Calculated properties

When the 4H polytype of SiC containing 10^19.05 Al dopant atoms/cm³ after 1600 °C growth in a 10^−4 bar hydrogen ambient with anion share 1 followed by annealing at 1250 °C is calculated with HSE06 defect energies in mass action (remark: hydrogen from H2 or its compound with the anion, whichever gives it the lower chemical potential), the log10 of the holes per cm³ is 17.87, the log10 of the compensating charge per cm³ is 14.54, the log10 of the solubility per cm³ is 19.47 and the supersaturation is -0.289 eV.